compound, symmetry, system, theory, remark, result
Ag2GeF6, P21/c, -, r2SCAN meta-GGA, -, "electrons per atom (filled shells, F 2p) 5.6; band centre from the valence band top (filled shells, F 2p) -3.91 eV"
monoclinic TeZr2, "C2/m, monoclinic", -, r2SCAN+rVV10, -, permittivity at 633 nm (ε1) 2.8; permittivity at 633 nm (ε2) 15
hexagonal O9Sc2Se3, "P6_3/m, hexagonal", conduction-band electrons, r2SCAN + SOC, -, Seebeck coefficient at 600 K (doping 1e+18 per cm³) -629 μV/K; Seebeck coefficient at 600 K (doping 1e+19 per cm³) -432 μV/K; Seebeck coefficient at 600 K (doping 1e+20 per cm³) -239 μV/K; Seebeck coefficient at 600 K (doping 1e+21 per cm³) -77 μV/K
amorphous Ge17Sb13As9Se61, -, -, r2SCAN with HSE06's shift, a learned potential made the glass, refractive index at 1550 nm 2.770
tetragonal Hf3MgRu4, "P4/mmm, tetragonal", -, r2SCAN meta-GGA, -, formation energy -0.65 eV/atom
hexagonal Ga3Nb2Pt(10-10) surface, "P6_3/mmc, hexagonal", "Nb2Ga-terminated, with 2 Ga beneath", r2SCAN meta-GGA, -, tensile surface stress averaged over directions 1.2 N/m
rhombohedral K3MnO3Se, "R3c, rhombohedral", -, r2SCAN meta-GGA, -, bulk over shear modulus 2.05; longitudinal sound speed 4.03 km/s; transverse sound speed 2.19 km/s; mean sound speed 2.45 km/s; Debye temperature 260 K; minimum lattice thermal conductivity 0.60 W/(m K)
hexagonal Ni12P7Y2(10-10) surface, "P-6, hexagonal", "Ni-terminated, with P and Y beneath", r2SCAN meta-GGA, -, work function 3.86 eV
LiSr2CuP2, P-6m2, -, r2SCAN + SOC, -, r2SCAN gap with the coupling 0.87 eV
InIrSe3, C2/m, -, r2SCAN meta-GGA, -, distance to the next valence band 0.25 eV
monoclinic Ba2O6SrU, "P2_1/c, monoclinic", -, r2SCAN shifted to the HSE06 gap + SOC, -, onset of direct absorption at 1 per μm 4.47 eV; theoretical onset above band gap 0.64 eV; onset of direct absorption at 10 per μm 5.47 eV; direct absorption at 589 nm 0.00 per μm; efficiency of an ideal solar cell 0.5 μm thick by direct absorption 0.0 %
Mg7Li, P-6m2, -, HSE06 hybrid DFT, "doubtful: the k-mesh, or the interpolation on it, may be too coarse", density of states within about 0.2 eV of the Fermi level 0.352 states/eV per atom
SmScO3, Pnma, -, r2SCAN shifted to the HSE06 gap, 4f levels left out, onset of direct absorption at 1 per μm 6.32 eV; theoretical onset above band gap 0.09 eV; onset of direct absorption at 10 per μm 6.62 eV; direct absorption at 589 nm 0.00 per μm; efficiency of an ideal solar cell 0.5 μm thick by direct absorption 0.0 %
tetragonal CaPb4Te5, "I4/mmm, tetragonal", -, r2SCAN+rVV10, -, energy above hull 6 meV/atom; cohesive energy 3.48 eV/atom; density 7.39 g/cm³; formation energy with spin-orbit coupling -0.692 eV/atom
europium chlorapatite (ClEu5O12P3), -, 151Eu Mössbauer spectrum, r2SCAN meta-GGA, -, mean isomer shift against EuF3 -14.3 mm/s
2H-Se2W, -, pair made of W-site Ta and a Se vacancy defect, HSE06 hybrid DFT, -, binding energy (positive if they attract) (Ta_W(-1) + v_Se(0) → Ta_W–v_Se(-1)) 0.09 eV